First-principles data

BaTe2F10 (space group C2/c), interstitial H by r2SCAN+rVV10 with HSE06 band edges → zero-phonon line for hole capture in charge state -1 3.73 eV, structural relaxation energy after a defect of charge -1 captures a hole 2.48 eV, peak emission energy Eem for hole capture at charge -1 (if radiative) 1.25 eV, PL band width W(300 K) for hole capture by the -1 state 0.87 eV
AcSF (space group P4/nmm), F vacancy by r2SCAN with HSE06 band edges → zero-phonon line for hole capture in charge state 0 2.71 eV, structural relaxation energy after a defect of charge 0 captures a hole 0.65 eV, ⟨ħω⟩ (h⁺ capture, initial q = 0) 22 meV, lower limit of the Huang-Rhys parameter for hole capture at q = 0 29.0, classical barrier for nonradiative hole capture in charge state 0 1.62 eV, peak emission energy Eem for hole capture at charge 0 (if radiative) 2.06 eV
wurtz-kesterite Cu2ZnSiS4, substitutional P impurity at the Si site by r2SCAN with HSE06 band edges → zero-phonon line for hole capture in charge state 0 1.66 eV, structural relaxation energy after a defect of charge 0 captures a hole 0.48 eV, ⟨ħω⟩ (h⁺ capture, initial q = 0) 30 meV, lower limit of the Huang-Rhys parameter for hole capture at q = 0 16.1, classical barrier for nonradiative hole capture in charge state 0 0.71 eV, peak emission energy Eem for hole capture at charge 0 (if radiative) 1.17 eV
SrNb4O11 (space group P6322), O vacancy, site 12i at 0.06 0.44 0.65 by r2SCAN with HSE06 band edges (remark: further charges may be stable) → zero-phonon line for hole capture in charge state +1 3.86 eV, structural relaxation energy after a defect of charge +1 captures a hole 0.68 eV, ⟨ħω⟩ (h⁺ capture, initial q = +1) 83 meV, lower limit of the Huang-Rhys parameter for hole capture at q = +1 8.2, classical barrier for nonradiative hole capture in charge state +1 3.75 eV, peak emission energy Eem for hole capture at charge +1 (if radiative) 3.18 eV
Ga2TeS2 (space group I41md), Te antisite on the Ga site by r2SCAN+rVV10 with HSE06 band edges (remark: further charges may be stable) → zero-phonon transition energy for electron capture by the q = 0 defect 1.65 eV, E_rel (e⁻ capture at q = 0) 0.50 eV, avg. phonon energy (e⁻ capture at q = 0) 22 meV, lower-bound estimate of the Huang–Rhys parameter S for electron trapping in charge state 0 22.4, classical activation energy for non-radiative electron capture by a centre of charge 0 0.66 eV, PL peak position for radiative electron capture by the 0 charge state 1.15 eV
GaPSeS3 (space group P1), substitutional Fe impurity at the Ga site by r2SCAN with HSE06 band edges (remark: further charges may be stable) → zero-phonon transition energy for electron capture by the q = 0 defect 1.67 eV, E_rel (e⁻ capture at q = 0) 0.22 eV, avg. phonon energy (e⁻ capture at q = 0) 51 meV, lower-bound estimate of the Huang–Rhys parameter S for electron trapping in charge state 0 4.3, classical activation energy for non-radiative electron capture by a centre of charge 0 2.38 eV, PL peak position for radiative electron capture by the 0 charge state 1.45 eV
B4C (space group Cm), substitutional H impurity at the C site, site 2a at 0.57 0 0.92 by r2SCAN with HSE06 band edges → zero-phonon transition energy for electron capture by the q = 0 defect 2.68 eV, E_rel (e⁻ capture at q = 0) 0.54 eV, avg. phonon energy (e⁻ capture at q = 0) 86 meV, lower-bound estimate of the Huang–Rhys parameter S for electron trapping in charge state 0 6.3, classical activation energy for non-radiative electron capture by a centre of charge 0 2.11 eV, PL peak position for radiative electron capture by the 0 charge state 2.14 eV
cubic ZnSe, substitutional Ti impurity at the Zn site by r2SCAN with HSE06 band edges → zero-phonon line for hole capture in charge state 0 1.47 eV, structural relaxation energy after a defect of charge 0 captures a hole 0.31 eV, ⟨ħω⟩ (h⁺ capture, initial q = 0) 24 meV, lower limit of the Huang-Rhys parameter for hole capture at q = 0 12.6, classical barrier for nonradiative hole capture in charge state 0 1.09 eV, peak emission energy Eem for hole capture at charge 0 (if radiative) 1.16 eV
PbFCl-type NdSF, Nd vacancy by r2SCAN with HSE06 band edges (remark: further charges may be stable) → zero-phonon transition energy for electron capture by the q = -2 defect 0.92 eV, E_rel (e⁻ capture at q = -2) 0.58 eV, avg. phonon energy (e⁻ capture at q = -2) 30 meV, lower-bound estimate of the Huang–Rhys parameter S for electron trapping in charge state -2 19.7, classical activation energy for non-radiative electron capture by a centre of charge -2 0.05 eV
Pd(NO3)2 (space group P21/c), substitutional Cl impurity at the O site, site 4e at 0.03 0.19 0.21 by r2SCAN+rVV10 with HSE06 band edges → zero-phonon line for hole capture in charge state -1 2.25 eV, structural relaxation energy after a defect of charge -1 captures a hole 0.49 eV, peak emission energy Eem for hole capture at charge -1 (if radiative) 1.77 eV
ordered GeTe0.5Se0.5 (space group R3m), Te antisite on the Ge site, site 3a at 0 0 0.17 by r2SCAN+rVV10 with HSE06 band edges (remark: further charges may be stable) → zero-phonon line for hole capture in charge state -1 0.28 eV, structural relaxation energy after a defect of charge -1 captures a hole 0.30 eV, ⟨ħω⟩ (h⁺ capture, initial q = -1) 11 meV, lower limit of the Huang-Rhys parameter for hole capture at q = -1 27.0, classical barrier for nonradiative hole capture in charge state -1 0.00 eV
Sr2Hf3O8 (space group C2/m), O interstitial by r2SCAN with HSE06 band edges → zero-phonon transition energy for electron capture by the q = 0 defect 3.32 eV, E_rel (e⁻ capture at q = 0) 3.30 eV, avg. phonon energy (e⁻ capture at q = 0) 66 meV, lower-bound estimate of the Huang–Rhys parameter S for electron trapping in charge state 0 50.3, classical activation energy for non-radiative electron capture by a centre of charge 0 0.00 eV
DyMoO4Cl (space group C2/m), Dy antisite on the Mo site by r2SCAN with HSE06 band edges (remark: further charges may be stable) → zero-phonon line for hole capture in charge state -2 1.92 eV, structural relaxation energy after a defect of charge -2 captures a hole 1.99 eV
SrBiO2Br (space group Cmcm), Bi vacancy by r2SCAN with HSE06 band edges → zero-phonon transition energy for electron capture by the q = -2 defect 1.88 eV, E_rel (e⁻ capture at q = -2) 0.89 eV, avg. phonon energy (e⁻ capture at q = -2) 39 meV, lower-bound estimate of the Huang–Rhys parameter S for electron trapping in charge state -2 22.8, classical activation energy for non-radiative electron capture by a centre of charge -2 0.28 eV, PL peak position for radiative electron capture by the -2 charge state 0.99 eV
LiMg4Os2H13 (space group P63/mmc), Os antisite on the Mg site, site 4e at 0 0 0.15 by r2SCAN with HSE06 band edges (remark: further charges may be stable) → zero-phonon transition energy for electron capture by the q = +1 defect 2.56 eV, E_rel (e⁻ capture at q = +1) 0.76 eV, PL peak position for radiative electron capture by the +1 charge state 1.80 eV, photoluminescence linewidth at 300 K for recombination of a conduction-band electron with the defect in charge state +1 0.62 eV
α-La2WO6, La interstitial by r2SCAN with HSE06 band edges (remark: further charges may be stable) → zero-phonon line for hole capture in charge state +2 3.25 eV, structural relaxation energy after a defect of charge +2 captures a hole 0.96 eV, ⟨ħω⟩ (h⁺ capture, initial q = +2) 71 meV, lower limit of the Huang-Rhys parameter for hole capture at q = +2 13.5, classical barrier for nonradiative hole capture in charge state +2 1.38 eV, peak emission energy Eem for hole capture at charge +2 (if radiative) 2.29 eV
ordered In0.5Al0.5N (space group Pmc21), substitutional Mn impurity at the In site by r2SCAN with HSE06 band edges → zero-phonon transition energy for electron capture by the q = +1 defect 1.27 eV
scheelite-type CaMoO4, substitutional Tb impurity at the Ca site by r2SCAN with HSE06 band edges (remark: further charges may be stable) → zero-phonon line for hole capture in charge state 0 3.77 eV, structural relaxation energy after a defect of charge 0 captures a hole 0.90 eV, ⟨ħω⟩ (h⁺ capture, initial q = 0) 83 meV, lower limit of the Huang-Rhys parameter for hole capture at q = 0 10.8, classical barrier for nonradiative hole capture in charge state 0 2.29 eV, peak emission energy Eem for hole capture at charge 0 (if radiative) 2.87 eV
2H-MoS2 (space group P63/mmc), Sc on Mo's site by r2SCAN+rVV10 with HSE06 band edges (remark: further charges may be stable) → zero-phonon transition energy for electron capture by the q = 0 defect 1.30 eV, E_rel (e⁻ capture at q = 0) 0.02 eV, PL peak position for radiative electron capture by the 0 charge state 1.29 eV, photoluminescence linewidth at 300 K for recombination of a conduction-band electron with the defect in charge state 0 0.07 eV
Cd5TeSe4 (space group P3m1), Te vacancy, site 1a at 0 0 0.92 by r2SCAN+rVV10 with HSE06 band edges (remark: further charges may be stable) → zero-phonon line for hole capture in charge state +1 0.65 eV, classical barrier for nonradiative hole capture in charge state +1 0.00 eV
α-GeS, substitutional N impurity at the S site by r2SCAN+rVV10 with HSE06 band edges → zero-phonon transition energy for electron capture by the q = 0 defect 1.42 eV, E_rel (e⁻ capture at q = 0) 0.21 eV, avg. phonon energy (e⁻ capture at q = 0) 37 meV, lower-bound estimate of the Huang–Rhys parameter S for electron trapping in charge state 0 5.7, classical activation energy for non-radiative electron capture by a centre of charge 0 1.77 eV, PL peak position for radiative electron capture by the 0 charge state 1.22 eV
AgScP2Se6 (space group P-31c), Cl on Se's site by r2SCAN+rVV10 with HSE06 band edges → zero-phonon transition energy for electron capture by the q = 0 defect 1.35 eV, E_rel (e⁻ capture at q = 0) 0.33 eV, avg. phonon energy (e⁻ capture at q = 0) 32 meV, classical activation energy for non-radiative electron capture by a centre of charge 0 0.79 eV, PL peak position for radiative electron capture by the 0 charge state 1.02 eV, photoluminescence linewidth at 300 K for recombination of a conduction-band electron with the defect in charge state 0 0.33 eV
CaZr(SO4)3 (space group R3c), O vacancy, site 18b at 0.03 0.21 0.56 by r2SCAN with HSE06 band edges (remark: further charges may be stable) → zero-phonon transition energy for electron capture by the q = +1 defect 4.20 eV, E_rel (e⁻ capture at q = +1) 2.13 eV, avg. phonon energy (e⁻ capture at q = +1) 84 meV, PL peak position for radiative electron capture by the +1 charge state 2.08 eV, photoluminescence linewidth at 300 K for recombination of a conduction-band electron with the defect in charge state +1 1.03 eV
La3ONS2 (space group C2/m), Mg on La's site, site 4i at 0.2 0 0.67 by r2SCAN with HSE06 band edges → zero-phonon transition energy for electron capture by the q = 0 defect 2.12 eV, E_rel (e⁻ capture at q = 0) 0.67 eV, avg. phonon energy (e⁻ capture at q = 0) 36 meV, lower-bound estimate of the Huang–Rhys parameter S for electron trapping in charge state 0 18.6, classical activation energy for non-radiative electron capture by a centre of charge 0 0.78 eV, PL peak position for radiative electron capture by the 0 charge state 1.44 eV